First-principles data

formula	symmetry	functional	result
Cs$_2$CaEuBi$_2$	P$\bar{4}$m2, no. 115	r²SCAN+rVV10	rms vibrational amplitude of cesium in the c direction at 298 K 0.164 Å; 298 K rms displacement ⟨u_⊥c²⟩^(1/2) of cesium atoms 0.201 Å; rms vibrational amplitude of calcium in the c direction at 298 K 0.152 Å; 298 K rms displacement ⟨u_⊥c²⟩^(1/2) of calcium atoms 0.128 Å; rms vibrational amplitude of europium in the c direction at 298 K 0.153 Å; 298 K rms displacement ⟨u_⊥c²⟩^(1/2) of europium atoms 0.126 Å
Ba$_4$GeP	P4/mmm, no. 123	r2SCAN meta-GGA	rms vibrational amplitude of barium in the c direction at 298 K 0.134 Å; 298 K rms displacement ⟨u_⊥c²⟩^(1/2) of barium atoms 0.138 Å; rms vibrational amplitude of germanium in the c direction at 298 K 0.122 Å; 298 K rms displacement ⟨u_⊥c²⟩^(1/2) of germanium atoms 0.125 Å; rms vibrational amplitude of phosphorus in the c direction at 298 K 0.118 Å; 298 K rms displacement ⟨u_⊥c²⟩^(1/2) of phosphorus atoms 0.122 Å
MgIn$_2$F$_8$	C2/m, no. 12	r2SCAN meta-GGA	√⟨u_a²⟩ of Mg at 298 K 0.077 Å; r.m.s. amplitude of vibration of magnesium parallel to the b axis at 298 K 0.088 Å; rms vibrational amplitude of magnesium in the c direction at 298 K 0.081 Å; √⟨u_a²⟩ of In at 298 K 0.066 Å; r.m.s. amplitude of vibration of indium parallel to the b axis at 298 K 0.069 Å; rms vibrational amplitude of indium in the c direction at 298 K 0.097 Å
CoNbO$_4$	C2/m, no. 12	r²SCAN+U	√⟨u_a²⟩ of O at 298 K 0.073 Å; r.m.s. amplitude of vibration of oxygen parallel to the b axis at 298 K 0.078 Å; rms vibrational amplitude of oxygen in the c direction at 298 K 0.071 Å